1. CdMg2SO2 (space group Cm): r2SCAN (remark: doubtful) hole mass (harmonic mean over directions) 0.655 m_e
2. PtSc₆O₁₂ (space group R3̄): HSE06 calculated least direct gap 0.85 eV
3. Na₂BaMg(PO₄)₂ (space group P3̄), (011̄2) face, O termination above NaO, from the bulk band edges: HSE06 surface ionization energy 7.76 eV
4. TlSO₂Cl (space group P2₁): r2SCAN+rVV10 hole mass (normal to the bc plane) 1.7 m_e, hole mass (along c) 3.7 m_e, hole mass (along b) 4.0 m_e
5. Cs₂Ag₂MgBr₆ (space group R3̄m): HSE06 calculated band gap 3.17 eV
6. LaBr2 (space group R3m), sheet, 2 layers: vdW-DF-C09 work function 4.18 eV
7. barium titanium sulfide (space group Pnma): G0W0@r2SCAN (with r2SCAN's spin-orbit coupling added) calculated least direct gap by G0W0 with spin-orbit coupling 1.11 eV, calculated excess of the least direct gap over the band gap by G0W0 with spin-orbit coupling 0.00 eV
8. Y₂MnCo₃ (space group R3̄m): PBEsol volume 14.7 Å³/atom